DFT results

[r²SCAN+rVV10] Fr2LiVO4 (space group Cmc21): unit cell volume (32 atoms) = 618.6 Å³
[PET-OMat-S (machine-learned potential)] Si3GeC2 (space group Pm): volume of the conventional unit cell = 165.8 Å³, number of formula units Z = 2, volume per atom = 13.82 Å³
[DFT-r2SCAN] Mg3Pt2Au (space group P4/mmm): conventional cell volume = 96.75 Å³, number of atoms in the cell = 6, volume per atom = 16.12 Å³
[DFT-HSE06] ZnMoSi2N4Cl2 (space group Pc): conventional cell volume = 684.8 Å³, number of formula units Z = 4, volume per atom = 17.12 Å³
[DFT-PBEsol] Mg3SSeTe (space group Cm): unit cell volume = 323.8 Å³, number of atoms in the cell = 12
[SevenNet-l3i5 (machine-learned potential)] BaSnO2S (space group P4/mmm): unit cell volume (5 atoms) = 92.27 Å³
[SCAN] RuRhP (space group F-43m): unit-cell volume = 166.5 Å³, number of atoms in the cell = 12, volume per atom = 13.87 Å³
[r²SCAN+rVV10] LaCuSiTe4 (space group Pnn2): cell volume V (28 atoms) = 851.2 Å³, volume per atom = 30.40 Å³
[r²SCAN+rVV10] Ge3AsP2 (space group C2/m): unit-cell volume (Z = 4) = 533.8 Å³
[DFT-r2SCAN] ErScIn (space group P63/mmc): volume of the unit cell (6 atoms) = 150.2 Å³
[optB86b-vdW] HoNiSb (space group F-43m): cell volume V = 248.3 Å³, number of formula units Z = 4
[DFT-r2SCAN] CuMgGe3N5 (space group Cc): unit-cell volume = 908.8 Å³, number of atoms in the cell = 80, volume per atom = 11.36 Å³
[DFT-PBEsol] MgPbSSe (space group R3m): unit-cell volume (hexagonal axes) = 274.8 Å³, number of atoms in the cell = 12
[r²SCAN+rVV10] Pd2HfS6 (space group R-3m): cell volume (hexagonal axes) = 538.4 Å³, number of formula units Z = 3
[DFT-r2SCAN] ordered Mg0.75Zn0.25 (space group P63/mmc): cell volume V (8 atoms) = 156.7 Å³
[r²SCAN+U] Li6Ni13Si6O32 (space group C2/m): volume of the conventional unit cell = 1025 Å³, number of atoms in the cell = 114
[DFT (LDA)] RbLiS (space group F-43m): conventional cell volume (Z = 4) = 330.3 Å³
[LAK] SnSi7 (space group Amm2): cell volume = 355.2 Å³, number of formula units Z = 2, volume per atom = 22.20 Å³
[SevenNet-0 (machine-learned potential)] spinel CdAl2S4: unit cell volume (56 atoms) = 1117 Å³
[MACE-MPA-0 (machine-learned potential)] ordered CaZr0.5Hf0.5O3 (space group P4/mmm): cell volume V = 141.1 Å³, number of atoms in the cell = 10, volume per atom = 14.11 Å³
[CAM-B3LYP] ordered Ga0.6Al0.4Sb (space group C2): unit-cell volume (20 atoms) = 579.4 Å³
[MACE-MPA-0 (machine-learned potential)] BaFeRhP2 (space group I-4m2): unit-cell volume = 192.9 Å³, number of atoms in the cell = 10
[DFT-PBEsol] KCdSbI5Br (space group P1): unit cell volume = 371.0 Å³, number of atoms in the cell = 9
[rVV10] C2H6Zn (space group P21/c) (remark: doubtful: two programs disagree under rVV10): volume of the conventional unit cell (Z = 2) = 174.2 Å³, volume per atom = 9.675 Å³